Computed values

crystal	space group	system	functional	remark	result
rhombohedral FeF3	R-3c	-	r2SCAN+U	-	rms displacement along one axis at 0 K (Fe) 0.040 Å; rms displacement along one axis at 0 K (F) 0.065 Å
MgMn2V2O8	Amm2	-	r2SCAN+U shifted to the HSE06 gap	-	onset of direct absorption at 1 per μm 3.50 eV; computed onset above band gap 0.12 eV; onset of direct absorption at 10 per μm 3.58 eV; direct absorption at 589 nm 0.00 per μm; efficiency of an ideal solar cell 0.5 μm thick by direct absorption 1.2 %
Sr4MgV3O12	I4/mmm	-	r2SCAN+U	-	electron density of states mass 2.7 m_e; effective density of conduction states at 300 K 1.1e+20 per cm³; distance to the next conduction band of its spin 0.00 eV; hole mass 11 m_e; hole density of states mass 13 m_e; effective density of valence states at 300 K 1.2e+21 per cm³
Zr8Si7Te9	P-4m2	-	r2SCAN+rVV10	-	energy of formation -0.90 eV per atom
I4/mcm KInTe2(110) on R-3m BaSiF6(11-20)	-	-	r2SCAN+rVV10	-	work of separation 0.32 J/m²; shortest distance across 2.61 Å; interface dipole -0.67 eV
Yb8Si11	Imm2	(013) surface, ending in Si over Si and YbSi and, on the other side, ending in Si over Yb and Si	r2SCAN	-	mean surface energy 1.27 J/m²; mean tensile surface stress averaged over directions 0.5 N/m
MgGaAlSe4	I-4	-	HSE06	-	computed band gap 3.27 eV
Li2FeF5	C2/c	-	r2SCAN+U shifted to the HSE06 gap	-	refractive index at 589 nm (at 14° from c) 1.48; refractive index at 589 nm (at 35° from a) 1.52; refractive index at 589 nm (along b) 1.53
Au6ZnAl	P-6m2	-	r2SCAN	-	wavelength (dip in reflectance) 460 nm; reflectance (dip in reflectance) 41 %
Mg3Pd7	C2/m	-	r2SCAN	-	electrons per atom (filled shells, Pd 4d) 9.5; band centre from the Fermi level (filled shells, Pd 4d) -2.49 eV
Na3Tm2BiTe6	C2/m	-	r2SCAN+rVV10	4f levels left out	energy above hull 5 meV/atom; density 6.17 g/cm³; formation energy with spin-orbit coupling -1.209 eV/atom
non-crystalline Zr62Si26Ti12	-	-	r2SCAN	a learned potential made the glass	harmonic heat capacity (500 K) 0.348 J/(g K); harmonic heat capacity (600 K) 0.351 J/(g K)
LaPdHg	P-62m	-	r2SCAN	-	energy of formation -0.79 eV per atom
Ti4Ta4W3	C2/m	-	HSE06	-	computed band gap 0.00 eV
Sr2CaBN3	P4/mmm	-	r2SCAN shifted to the HSE06 gap	-	computed onset above band gap 0.52 eV; onset of direct absorption at 10 per μm 3.08 eV; direct absorption at 589 nm 0.23 per μm; efficiency of an ideal solar cell 0.5 μm thick by direct absorption 15.1 %
Ba3SrCa4	Im-3m	-	r2SCAN	-	density 2.57 g/cm³; energy above competing phases 28 meV/atom; cohesive energy 2.01 eV/atom; states at Fermi level 0.56 per eV per atom
Ag3SbS4	Pmn21	-	r2SCAN	-	volume 24.2 Å³ per atom
RbTmBeS3	Cmcm	-	r2SCAN	-	electron density of states mass 0.74 m_e; effective density of conduction states at 300 K 1.6e+19 per cm³; distance to the next conduction band 0.40 eV; hole mass 0.88 m_e; hole density of states mass 1.8 m_e; effective density of valence states at 300 K 5.9e+19 per cm³
K2TlCrCl8	P2/m	-	r2SCAN+U+rVV10	-	hole mass (along c) 1.7 m_e
BaAuAs	P63/mmc	(0001) surface, ending in half a plane of Ba over AuAs	r2SCAN+rVV10	-	outer atoms move out from slab middle (Ba) -0.37 Å
LiCmO2	P21/c	-	r2SCAN shifted to the HSE06 gap	-	refractive index at 589 nm (at 23° from c) 2.09; refractive index at 589 nm (at 11° from a) 2.10; refractive index at 589 nm (along b) 2.11
SrSnS2	P21/c	holes	r2SCAN+SOC	-	highest power factor over relaxation time (with a coefficient of at least 100 microvolt per K, 300 K) 4.3 ×10¹⁰ W/(m K² s); highest power factor over relaxation time (with a coefficient of at least 100 microvolt per K, 600 K) 15 ×10¹⁰ W/(m K² s)
RbNaNbCl6	P-31c	-	r2SCAN+rVV10	-	electrons per atom (filled shells, Rb 4p) 6.0; band centre from the valence band top (filled shells, Rb 4p) -10.77 eV; electrons per atom (filled shells, Nb 4d) 3.5; electrons per atom (filled shells, Cl 3p) 5.5; band centre from the valence band top (filled shells, Cl 3p) -3.77 eV
SrNbNiAs2	I-4m2	-	r2SCAN	-	density 6.20 g/cm³